Computed values

Crystal; Symmetry; Theory; Remark; Calculated direct band gap [eV]
LiPr2AgO2Se2; P-4m2, no. 115; HSE06; 4f levels left out; 2.85
K2NaGa3F12; R-3m, no. 166; r²SCAN; -; 6.44